First-principles data

Fe5SiB2 (I4/mcm, No. 140) by DFT-r2SCAN -> mean Fe on-site force constant 194 N/m, mean Si on-site force constant 229 N/m, mean B on-site force constant 180 N/m
K2UBr5 (Pnma) by r²SCAN+U -> stiffness coefficient c44 13.4 GPa, stiffness coefficient c55 7.9 GPa, stiffness coefficient c66 10.8 GPa
TiGeTe6 (C2/m, No. 12) by HSE06 with spin–orbit coupling -> undoped Seebeck coefficient α at 300 K (scattering rate ∝ DOS) -336 μV/K, undoped Seebeck coefficient α at 600 K (scattering rate ∝ DOS) -63 μV/K, undoped Seebeck coefficient α at 900 K (scattering rate ∝ DOS) 19 μV/K
beta-Ga2O3, complex formed by an In dopant on a Ga site and a Ga vacancy by DFT-HSE06 (remark: In_Ga–v_Ga can rearrange into a lower defect; the host may rearrange around v_Ga(-2); v_Ga can rearrange into a lower defect) -> E_bind for In_Ga^× + V_Ga′′ → (In_Ga–V_Ga)′′ (positive means attraction) 0.16 eV
barium yttrium telluride BaY2Te4 (Cmcm, No. 63), 600 K by r²SCAN+rVV10 -> wavenumber below which vibrational modes carry 50% of the heat current 45 cm^-1, wavenumber below which vibrational modes carry 90% of the heat current 117 cm^-1
alpha-AgCuPO4 by DFT-r2SCAN -> electron effective mass along b 14 mₑ, electron effective mass at 17° from the c axis 40 mₑ
La2Cr2Si2N (C2/m, No. 12) by DFT-r2SCAN -> stiffness coefficient c11 199 GPa, stiffness coefficient c12 49.7 GPa, stiffness coefficient c13 41.1 GPa, stiffness coefficient c22 164 GPa, stiffness coefficient c23 73.4 GPa, stiffness coefficient c33 169 GPa
C12H20F2GeN2O2 (C2/c, No. 15) by r²SCAN+rVV10 shifted to the HSE06 gap -> refractive index in the long-wavelength limit 1.63, ε_∞ 2.66, real part of the complex refractive index at 589 nm 1.65, long-wavelength birefringence 0.121, birefringence at a wavelength of 589 nm 0.132, ν_d 55
NiGeF6 (P-31c, No. 163) by r²SCAN+U -> √⟨u_c²⟩ of Ni at 298 K 0.074 angstrom, rms thermal displacement of Ni atoms normal to the c axis at 298 K 0.079 angstrom, √⟨u_c²⟩ of Ge at 298 K 0.066 angstrom, rms thermal displacement of Ge atoms normal to the c axis at 298 K 0.071 angstrom, √⟨u_c²⟩ of F at 298 K 0.096 angstrom, rms thermal displacement of F atoms normal to the c axis at 298 K 0.095 angstrom
BaAg2(011)/Mo2N(101) junction by r²SCAN+rVV10 -> shortest interatomic distance across the interface 2.68 angstrom, contact potential difference V_CPD -1.37 eV
Sc8Zr2MgZn (I4/mmm) by MS-PBEl (remark: doubtful: it includes the strain energy of another functional's geometry) -> formation enthalpy -0.03 eV/atom
Mg2PdCu2 intermetallic (R-3m, No. 166) by DFT-r2SCAN -> ρλ figure of merit along the worst transport axis 14.9 ×10⁻¹⁶ Ω m²